Compound, Space group, Method, Conventional cell volume [Å³], Number of atoms in the cell
Li3O5Tc, Cc, DFT-r2SCAN, 402.1, 36